Calculated properties

PET-OMAD-S (machine-learned potential) run on Heusler Pd2LiGe (space group #225) finished: C11 = 131.3 GPa, C12 = 135.1 GPa, C44 = 71.01 GPa
r²SCAN+rVV10 with HSE06 band edges run on Pm-3m LiTl(110) on Fm-3m CeO2(111) (remark: this method failed a lab check: a barrier's change between two metals on one substrate) finished: ΦBn = 0.76 eV, ΦBp = 2.72 eV
PBEsol run on Pd4Ta (space group #87) finished: enthalpy of formation = -0.43 eV per atom
r²SCAN run on Cu3Si2 glass (remark: a learned potential made the glass) finished: mass density ρm = 6.181 g/cm3, CN_avg = 10.31, average bond length = 2.519 Å, formation energy per atom (E_form) = 0.108 eV per atom
r²SCAN+rVV10 run on m-TaS3, at 300 K finished: median heat-carrier MFP = 46 nm, median group speed of heat-conducting phonon modes = 2.1 km s⁻¹, median phonon lifetime (heat-carrying modes) = 18 ps
r²SCAN run on Fe2PuGeC (space group #63) finished: Bader volume averaged over Pu sites = 18.3 Å³, Bader volume averaged over Fe sites = 12.1 Å³, Bader volume averaged over Ge sites = 17.2 Å³, Bader volume averaged over C sites = 12.2 Å³
HSE06 run on TaVO5 (space group P21/c), interstitial H (remark: further charges may be stable) finished: transition level ε(+/0) measured from the VBM = 3.11 eV, transition level ε(+/0) measured down from the CBM = 0.50 eV
PBEsol run on GaZn3Zr2 (space group #25) finished: lowest optical phonon frequency at Γ (imaginary shown as negative) = 97.83 cm⁻¹
r²SCAN+rVV10 run on CsTmZnTe3 (space group Cmcm), at 300 K finished: size of cubic forces relative to harmonic forces in per cent for classical thermal motion = 22, percentage share of four-phonon interactions in the scattering of heat-conducting phonons = 11, coherences' conductivity κC as a percentage of total lattice thermal conductivity = 6
r²SCAN run on Sn3Pb4S7 (space group #44), -4.5% uniaxial strain along [100] finished: E_strained − E_unstrained = 10.15 meV atom⁻¹, uniaxial tensile stress (negative in compression) = -2.781 GPa
r²SCAN run on hexagonal GaN, nearest-neighbor O_{N}–Si_{Ga} pair finished: lowest energy found at a separation of 3.23 Å relative to the nearest-neighbor pair (charge state +2) = -0.38 eV, lowest energy found at a separation of 3.73 Å relative to the nearest-neighbor pair (charge state +2) = -0.41 eV, lowest energy found at a separation of 3.74 Å relative to the nearest-neighbor pair (charge state +2) = -0.39 eV, lowest energy found at a separation of 4.54 Å relative to the nearest-neighbor pair (charge state +2) = -0.43 eV
r²SCAN run on GaZnMgSc (space group #216) finished: incompressibility = 72 GPa